DFT results

## Pd5Ge (C2/m)
r2SCAN results
N(E_F): 0.48 per eV per atom

## Zr2BS (P63/mmc)
r2SCAN results
N(E_F): 0.40 per eV per atom

## Pt2VTa (Cmmm)
r2SCAN results
N(E_F): 0.52 per eV per atom

## Ni2WSi3 (Pmc21)
r2SCAN results
N(E_F): 0.21 per eV per atom

## SnRh2Sr2 (Fdd2)
r2SCAN results
N(E_F): 0.62 per eV per atom

## silver tin diselenide (P4/mmm)
r2SCAN results
N(E_F): 0.49 per eV per atom

## CuY4Te (Pnma)
r2SCAN results
N(E_F): 0.72 per eV per atom

## Rh5BaSi3 (Cmcm)
r2SCAN results
N(E_F): 0.81 per eV per atom

## FeRu2Si (P4/mmm)
r2SCAN results
N(E_F): 0.35 per eV per atom

## Pd4Sr3P4 (Pmmm)
r2SCAN results
N(E_F): 0.26 per eV per atom

## Zn3Nd (Pnma)
r2SCAN results
N(E_F): 0.56 per eV per atom

## Bi3RhSr3 (C2/m)
r2SCAN+rVV10 results
N(E_F): 0.50 per eV per atom

## Y4LaSb5 (Immm)
r2SCAN+rVV10 results
N(E_F): 0.11 per eV per atom

## Nb12WAl3 (Pmmm)
r2SCAN results
N(E_F): 0.95 per eV per atom

## ZrBaP (P4/nmm)
r2SCAN+rVV10 results
N(E_F): 0.48 per eV per atom

## Sr2GeTeSe5 (Cmc21)
r2SCAN+rVV10 results
N(E_F): 0.11 per eV per atom

## Zn3Cu2Sr4 (C2/m)
r2SCAN results
N(E_F): 0.55 per eV per atom

## Cu15Si4-type Li15Ge4
r2SCAN results
N(E_F): 0.33 per eV per atom

## SnYLa2 (P4/mmm)
r2SCAN results
N(E_F): 1.03 per eV per atom

## Pt3Sn2Sb (Cmcm)
r2SCAN results
N(E_F): 0.39 per eV per atom

## Zn3Ag4Mg2 (C2/m)
r2SCAN results
N(E_F): 0.24 per eV per atom

## BaPt2Al9 (I41/amd)
r2SCAN results
N(E_F): 0.34 per eV per atom

## PtIr4Sc5 (P4/mmm)
r2SCAN results
N(E_F): 0.29 per eV per atom

## Pt4YCa2Ge3 (P-4m2)
r2SCAN results
N(E_F): 0.45 per eV per atom